Calculated properties

According to r²SCAN+rVV10, RbGaTe2 [C2/c] has a weighted surface energy γ̄ (Wulff shape) of 0.31 J/m², a fraction of the Wulff shape covered by the predominant {hkl} family of 29 %, a flatness of the minimum-surface-energy crystal shape of 1.37, an elongation of the Wulff polyhedron of 1.01, a sphericity of the Wulff shape of 0.92 and an energy of formation for a particle 5 nanometres in size of -0.756 eV per atom.
According to r2SCAN meta-GGA, CsCl-type RuSi has a weighted surface energy γ̄ (Wulff shape) of 1.71 J/m², a flatness of the minimum-surface-energy crystal shape of 1, an elongation of the Wulff polyhedron of 1, a sphericity of the Wulff shape of 0.93 and an energy of formation for a particle 5 nanometres in size of -0.479 eV per atom.
At the r²SCAN+rVV10 level, NbTeSe [P21/m] shows a weighted surface energy γ̄ (Wulff shape) of 0.362 J/m², a fraction of the Wulff shape covered by the predominant {hkl} family of 43 %, a flatness of the minimum-surface-energy crystal shape of 2.49, an elongation of the Wulff polyhedron of 1, a sphericity of the Wulff shape of 0.81 and an energy of formation for a particle 5 nanometres in size of -0.649 eV per atom.
According to r2SCAN meta-GGA, Ca4In2Te5 [P-3m1] has a weighted surface energy γ̄ (Wulff shape) of 0.19 J/m², a fraction of the Wulff shape covered by the predominant {hkl} family of 56 %, a flatness of the minimum-surface-energy crystal shape of 3.1, an elongation of the Wulff polyhedron of 1, a sphericity of the Wulff shape of 0.70 and an energy of formation for a particle 5 nanometres in size of -1.374 eV per atom.
According to r²SCAN+rVV10, SrAg3As2 [P-3m1] (remark: with most of the surface rearranged) has a weighted surface energy γ̄ (Wulff shape) of 0.769 J/m², a fraction of the Wulff shape covered by the predominant {hkl} family of 34 %, a flatness of the minimum-surface-energy crystal shape of 1.12, an elongation of the Wulff polyhedron of 1, a sphericity of the Wulff shape of 0.94 and an energy of formation for a particle 5 nanometres in size of -0.248 eV per atom.